Computed values

At the DFT (r2SCAN) level, Hf2GeC [P63/mmc] shows a permittivity at 633 nm (ε1) of 4.4 and a permittivity at 633 nm (ε2) of 21.
At the r²SCAN+rVV10 level, KLaGeS4 [P21] (at 300 K) shows a lattice thermal conductivity of 0.80 W/(m K), an isotopically pure lattice thermal conductivity of 0.81 W/(m K), a lattice thermal conductivity in 100 nm grains of 0.68 W/(m K), a lattice thermal diffusivity of 0.55 mm²/s, an isochoric heat capacity of 1.45 MJ/(m³ K) and a heat capacity weighted anharmonic linewidth percent of frequency of 3.7.
At the DFT (r2SCAN) level, Mn3NSn antiperovskite shows a states at the Fermi level of 0.32 per eV per atom.
At the DFT (r2SCAN) level, ReSn4 [I4/mmm, No. 139] shows a formation energy of 0.26 eV per atom.
At the DFT (r2SCAN) level, MgNi6Sn6 [P6/mmm, No. 191] shows a mean Bader charge (Mg) of 1.60 e, a mean Bader charge (Ni) of -0.31 e and a mean Bader charge (Sn) of 0.05 e.
According to hybrid DFT (HSE06), LiP [P21/c] has a calculated band gap of 1.49 eV.
At the r²SCAN+rVV10 with HSE06 band edges level, a hexagonal PtSn(10-11) contact to tetragonal BaAl2Te4(100) (remark: this method failed a lab check: a barrier's change between two metals on one substrate) shows an electron barrier of 0.67 eV and a hole barrier of 1.34 eV.
According to hybrid DFT (HSE06), GaNiRhSc [F-43m, No. 216] has a calculated band gap of 0.00 eV.
According to DFT (LDA), I6LiNaRe [P312, No. 149] (remark: not the ground state; doubtful: it includes the strain energy of another functional's geometry) has an energy of mixing from Li2ReI6 and Na2ReI6 in the P-31m structure of 3.870 meV/atom.
At the hybrid DFT (HSE06) level, half-Heusler PdSbY ((001) plane strained biaxially by -3.6%) shows a calculated band gap of 0.30 eV.
At the HISS level, Ni2AgCu5 [Pmm2] (-3% uniaxial strain along [100]) shows a density of states within about 0.2 eV of the Fermi level of 0.273 states/eV per atom, an energy relative to the unstrained cell of 4.424 meV/atom and a uniaxial stress, positive in tension of -3.526 GPa.
According to r²SCAN+rVV10 shifted to the HSE06 gap, Ac2P6Sr3U [C2/m, No. 12] has a calculated onset above band gap of 0.14 eV, an onset of direct absorption at 10 per μm of 1.74 eV, a direct absorption at 589 nm of 30 per μm and an efficiency of an ideal solar cell 0.5 μm thick by direct absorption of 29.0 %.
According to r²SCAN+rVV10, P3SeTe4Y8 [R-3m, No. 166] has a band centre from the Fermi level (filled shells, Te 5p) of -3.98 eV, an electrons per atom (filled shells, Se 4p) of 4.6 and a band centre from the Fermi level (filled shells, Se 4p) of -5.08 eV.
At the DFT (r2SCAN) level, beta-GaLiO2 (remark: signs depend on the cell's orientation) shows a second-harmonic coefficient (d33) of 1.02 pm/V, a second-harmonic coefficient (d32) of -0.33 pm/V and a second-harmonic coefficient (d31) of 0.05 pm/V.
According to DFT (r2SCAN), the (001) face of BaCu2O4Sr [Amm2, No. 38] (O termination above Ba, from the bulk band edges) has a surface electron affinity of 1.31 eV.
According to DFT (r2SCAN), NbPt2Zn [P4/mmm, No. 123] has a lowest optical phonon at the zone centre (negative if imaginary) of 33.33 cm⁻¹.